Computed values

formula & theory & remark & amorphous limit of thermal conductivity (Cahill–Pohl) at 300 K [W/mK] & Cahill minimum lattice thermal conductivity κ$_{min}$ at high temperature [W/mK] & longitudinal wave velocity [km s⁻¹] & shear wave velocity [km s⁻¹] \\
\hline
a-Hf$_{0.52}$Ti$_{0.48}$O$_2$ & r2SCAN+rVV10 & a learned potential made the glass & 0.97 & 1.1 & 5.06 & 2.55 \\
a-Se$_{48}$Te$_{47}$Ge$_5$ & r2SCAN+rVV10 & a learned potential made the glass; its conductivities tend to be high & 0.23 & 0.23 & 2.10 & 1.12 \\
a-Al$_{0.6}$La$_{0.4}$O$_{0.69}$N$_{0.54}$ & r2SCAN+rVV10 & a learned potential made the glass & 0.97 & 1.1 & 5.72 & 2.98 \\
a-Ta$_2$O$_5$-SiO$_2$-HfO$_2$ (34.2 mol% Ta$_2$O$_5$ and 20.1 mol% HfO$_2$, balance SiO$_2$) & r2SCAN+rVV10 & a learned potential made the glass & 0.76 & 0.82 & 4.14 & 2.23 \\
a-SiO$_2$-Na$_2$O-B$_2$O$_3$ (19.5 mol% Na$_2$O and 10.4 mol% B$_2$O$_3$, balance SiO$_2$) & r2SCAN+rVV10 & a learned potential made the glass & 0.90 & 1.0 & 4.86 & 2.81 \\
amorphous Al46La38Hf16 oxide & r2SCAN+rVV10 & a learned potential made the glass & 0.91 & 1.0 & 5.18 & 2.63 \\
a-S$_{65}$Ge$_{35}$ & r2SCAN+rVV10 & a learned potential made the glass; its conductivities tend to be high & 0.36 & 0.37 & 2.88 & 1.63 \\
a-SnO$_2$-WO$_3$-ZnO (16 mol% WO$_3$ and 15 mol% ZnO, balance SnO$_2$) & r2SCAN+rVV10 & a learned potential made the glass & 0.87 & 0.96 & 4.65 & 2.49 \\
amorphous La$_2$O$_3$-doped SiO$_2$ (2.6 mol% La$_2$O$_3$) & r2SCAN+rVV10 & a learned potential made the glass; the cells have voids & 0.96 & 1.1 & 5.46 & 3.29 \\
amorphous B46N46H8 at 2.595 g/cm³ & r2SCAN+rVV10 & a learned potential made the glass & 1.9 & 3.7 & 11.6 & 6.77 \\
a-Se$_{68}$Ge$_{16}$As$_9$P$_7$ & r2SCAN+rVV10 & a learned potential made the glass; its conductivities tend to be high & 0.26 & 0.27 & 2.23 & 1.21 \\
a-Te$_{30}$S$_{25}$Se$_{25}$Ge$_{20}$ & r2SCAN+rVV10 & a learned potential made the glass; its conductivities tend to be high & 0.25 & 0.26 & 2.22 & 1.20 \\
a-Al$_{0.75}$Si$_{0.16}$Y$_{0.09}$O$_{0.81}$N$_{0.52}$ & r2SCAN+rVV10 & a learned potential made the glass & 1.4 & 1.9 & 8.19 & 4.55 \\
amorphous Al53Ti47 oxide & r2SCAN+rVV10 & a learned potential made the glass & 1.3 & 1.7 & 7.33 & 3.85 \\
a-Si$_{0.22}$C$_{0.57}$H$_{0.21}$ (density 2.175 g/cm³) & r2SCAN+rVV10 & a learned potential made the glass & 1.6 & 2.3 & 8.96 & 5.13 \\
amorphous Al$_2$O$_3$-doped SiO$_2$ (9.9 mol% Al$_2$O$_3$) & r2SCAN+rVV10 & a learned potential made the glass & 1.1 & 1.2 & 6.02 & 3.57 \\
a-Al$_2$O$_3$-SiO$_2$-CaO (28.1 mol% SiO$_2$ and 15.6 mol% CaO, balance Al$_2$O$_3$) & r2SCAN+rVV10 & a learned potential made the glass & 1.3 & 1.6 & 7.22 & 3.98 \\
amorphous Ta57Bi43 oxide & r2SCAN+rVV10 & a learned potential made the glass & 0.61 & 0.64 & 3.26 & 1.82 \\
a-Ge$_{41}$Te$_{31}$As$_{28}$ & r2SCAN+rVV10 & a learned potential made the glass; its conductivities tend to be high & 0.36 & 0.36 & 2.85 & 1.60 \\
a-C$_{90}$B$_5$N$_5$ (density 3.092 g/cm³) & r2SCAN+rVV10 & a learned potential made the glass & 1.8 & 5.6 & 15.5 & 9.73 \\
a-Al$_{0.71}$La$_{0.15}$Ba$_{0.14}$O$_{0.84}$N$_{0.39}$ & r2SCAN+rVV10 & a learned potential made the glass & 1.0 & 1.2 & 5.99 & 3.25 \\
a-Y$_{0.79}$Al$_{0.21}$O$_{1.35}$N$_{0.1}$ & r2SCAN+rVV10 & a learned potential made the glass & 0.99 & 1.1 & 5.80 & 3.04 \\
a-Ge$_{44}$S$_{23}$Sb$_{21}$Se$_{12}$ & r2SCAN+rVV10 & a learned potential made the glass; its conductivities tend to be high & 0.42 & 0.43 & 3.21 & 1.82 \\
amorphous Al$_2$O$_3$/TiO$_2$-doped HfO$_2$ (12.4 mol% Al$_2$O$_3$ and 7.9 mol% TiO$_2$) & r2SCAN+rVV10 & a learned potential made the glass & 0.97 & 1.1 & 5.03 & 2.62 \\
amorphous La50Hf20Y16Ta14 oxide & r2SCAN+rVV10 & a learned potential made the glass & 0.77 & 0.84 & 4.56 & 2.30 \\
a-Si$_{0.7}$N$_{0.3}$ (density 2.607 g/cm³) & r2SCAN+rVV10 & a learned potential made the glass & 1.3 & 1.7 & 8.51 & 4.94 \\